compound, symmetry, theory, result
BaMgGa3, F222, PBEsol, unit-cell volume (Z = 4) 460.0 Å³
niobium nitride, Fm-3m, LDA, unit-cell volume (Z = 4) 82.74 Å³
TiNb4CN4, C2/m, LDA, unit-cell volume (20 atoms) 205.6 Å³
D019 V3Sn, -, CHGNet 0.3.0 (machine-learned potential), unit-cell volume (Z = 2) 124.9 Å³